Simulation summary

HfMoZrCN2 [Cmcm, No. 63] / PET-OMat-S (machine-learned potential) / unit cell volume (24 atoms): 277.4 Å³ / volume per atom: 11.56 Å³
NiMo2O7 [P2_1, No. 4] / DFT-r2SCAN / conventional cell volume (Z = 2): 223.0 Å³
Rb2LiFeF6 [Fm-3m] / r²SCAN+U / volume of the unit cell (Z = 4): 551.6 Å³
NbTe2IBr5 [P-1, No. 2] / r²SCAN+rVV10 / volume of the unit cell: 600.7 Å³ / number of formula units Z: 2
MoAs2 [C2/m] / DFT-r2SCAN / cell volume: 203.7 Å³ / number of formula units Z: 4
Sr3PBr3 [I4132] / r²SCAN+rVV10 / unit cell volume (56 atoms): 1897 Å³
MgScS2I [I-4m2, No. 119] / DFT-PBE / volume of the conventional unit cell (Z = 2): 276.4 Å³
PbZrSe3 [Pnma] / DFT-PBEsol / unit cell volume (Z = 4): 526.3 Å³